First-principles data

| Crystal | Space group | Functional | Volume of the conventional unit cell [Å³] | Number of formula units Z |
|---|---|---|---|---|
| Nb₃TeSe₈ | C2/m, No. 12 | rVV10 | 582.4 | 2 |